[r²SCAN+rVV10] NbK2Br4Cl2 (C2/m): convex hull distance ΔE_hull = 0.0 meV/atom, cohesive energy (E_coh) = 3.57 eV atom⁻¹, density = 3.53 g/cc
[r²SCAN+U] BaTm2CoO5 (Pnma) (remark: 4f levels left out): convex hull distance ΔE_hull = 0.0 meV/atom, density = 8.54 g/cc, total moment (4f moments not included) = 0.00 μB per formula unit
[r²SCAN+rVV10] Cu2(OH)3Cl (dicopper chloride trihydroxide) (P21/m): convex hull distance ΔE_hull = 6 meV/atom, cohesive energy (E_coh) = 3.74 eV atom⁻¹, density = 3.69 g/cc [experiment: density = 3.598 g/cm³ (botallackite, from X-ray cell)]
[r²SCAN+U] Fe3Mn3Li4Te2O16 (Cm): convex hull distance ΔE_hull = 33 meV/atom, density = 4.83 g/cc, E_form (SOC) = -1.801 eV atom⁻¹
[r²SCAN+U] NiCuRb2O4 (Fdd2): convex hull distance ΔE_hull = 99 meV/atom, density = 3.50 g/cc
[r2SCAN] RhSbAs (P21/c): convex hull distance ΔE_hull = 0.0 meV/atom, cohesive energy (E_coh) = 4.18 eV atom⁻¹, density = 8.41 g/cc, E_form (SOC) = -0.558 eV atom⁻¹ [experiment: density = 8.55 g/cm³ (arsenopyrite, 298 K)]
[r2SCAN] Zn3CaCs4F12 (R-3m): convex hull distance ΔE_hull = 0.0 meV/atom, cohesive energy (E_coh) = 4.03 eV atom⁻¹, density = 4.84 g/cc
[r²SCAN+rVV10] BiPbCsS3 (P21/m): convex hull distance ΔE_hull = 0.0 meV/atom, cohesive energy (E_coh) = 3.46 eV atom⁻¹, density = 6.10 g/cc, E_form (SOC) = -0.757 eV atom⁻¹
[r²SCAN+rVV10] TmSm2Tl3Se6 (C2/m) (remark: 4f levels left out): convex hull distance ΔE_hull = 3 meV/atom, density = 7.44 g/cc, E_form (SOC) = -1.562 eV atom⁻¹
[r²SCAN+rVV10] HfGaLiBr6 (P-31c): convex hull distance ΔE_hull = 42 meV/atom, cohesive energy (E_coh) = 3.62 eV atom⁻¹, density = 4.60 g/cc, E_form (SOC) = -1.368 eV atom⁻¹
[r2SCAN] Ca6SnO8 (Fm-3m): convex hull distance ΔE_hull = 14 meV/atom, cohesive energy (E_coh) = 5.54 eV atom⁻¹, density = 3.75 g/cc, E_form (SOC) = -2.976 eV atom⁻¹
[r²SCAN+rVV10] Bi2InFr3 (Ibam): convex hull distance ΔE_hull = 20 meV/atom, density = 6.59 g/cc, E_form (SOC) = -0.489 eV atom⁻¹